First-principles data

We ran HSE06 on GdMnSbO6 [P312] and found that its sizes of the largest moments within atomic spheres (Gd) is 6.89 μB and its sizes of the largest moments within atomic spheres (Mn) is 2.65 μB.
When Ca2PbVCl8 [P2/m] is calculated with HSE06, the sizes of the largest moments within atomic spheres (V) is 2.53 μB.
We ran HSE06 on monoclinic I3LiMn [C2/m, #12] and found that its sizes of the largest moments within atomic spheres (Mn) is 4.51 μB.
When triclinic Rb2Cu(H2P2O7)2·2H2O [P-1, #2] is calculated with HSE06, the sizes of the largest moments within atomic spheres (Cu) is 0.81 μB.
When rhombohedral BiF6Sr [R-3m, #166] is calculated with HSE06, the sizes of the largest moments within atomic spheres (Bi) is 0.15 μB and the sizes of the largest moments within atomic spheres (F) is 0.12 μB.
When orthorhombic CoGd2O5Ra [Immm, #71] is calculated with HSE06, the sizes of the largest moments within atomic spheres (Gd) is 6.88 μB and the sizes of the largest moments within atomic spheres (Co) is 2.49 μB.
When Rh3S4 [Fd-3m] is calculated with HSE06, the sizes of the largest moments within atomic spheres (Rh) is 1.02 μB.
When trigonal BiFeO6Sb [P-3, #147] is calculated with HSE06, the sizes of the largest moments within atomic spheres (Fe) is 3.98 μB and the sizes of the largest moments within atomic spheres (O) is 0.12 μB.
We ran HSE06 on GeVF4 [Pmn21] and found that its sizes of the largest moments within atomic spheres (V) is 2.22 μB.
When triclinic Ba2CaO14Si4V2 [P1, #1] is calculated with HSE06, the sizes of the largest moments within atomic spheres (V) is 1.44 μB.
We ran HSE06 on trigonal CaO8RbRu2 [P-3m1, #164] and found that its sizes of the largest moments within atomic spheres (Ru) is 0.61 μB and its sizes of the largest moments within atomic spheres (O) is 0.16 μB.
When KMg4Mn6O15 [Im-3m] is calculated with HSE06, the sizes of the largest moments within atomic spheres (Mn) is 3.09 μB.